DFT results

1. niobium monosulfide (NbS) (space group P6_3/mmc), initial structure: wurtzite: HSE06 (remark: doubtful: it includes the strain energy of another functional's geometry) energy relative to the NiAs-type phase 554.5 meV per atom